{"formula": "PdMo4Nb5", "sg": "P4/mmm", "xc": "r2SCAN", "unscreened plasma energy of free electrons [eV]": 4.75, "least unscreened plasma energy over polarisations [eV]": 4.55, "lowest plasmon [eV]": 11.06, "plasmonic quality −ε1/ε2 at 633 nm": 0.34, "sunlight absorbed by an opaque piece [%]": 33, "daylight through a 10 nm film [%]": 17}
{"formula": "Al4NiMg", "sg": "Cmcm", "xc": "r2SCAN", "unscreened plasma energy of free electrons [eV]": 6.05, "least unscreened plasma energy over polarisations [eV]": 4.42, "lowest plasmon [eV]": 15.57, "plasmonic quality −ε1/ε2 at 633 nm": 0.43, "sunlight absorbed by an opaque piece [%]": 27, "daylight through a 10 nm film [%]": 14}
{"formula": "ordered Ba0.5Sr0.5CuSn2", "sg": "Amm2", "xc": "r2SCAN", "unscreened plasma energy of free electrons [eV]": 4.13, "least unscreened plasma energy over polarisations [eV]": 2.38, "lowest plasmon [eV]": 11.69, "sunlight absorbed by an opaque piece [%]": 46, "daylight through a 10 nm film [%]": 30, "width of hyperbolic range [eV]": 0.00}
{"formula": "AlMgB4", "sg": "Pbam", "xc": "r2SCAN", "unscreened plasma energy of free electrons [eV]": 5.16, "least unscreened plasma energy over polarisations [eV]": 3.19, "lowest plasmon [eV]": 2.56, "interband onset [eV]": 3.38, "width of clear window above plasmon [eV]": 0.82, "sunlight absorbed by an opaque piece [%]": 45}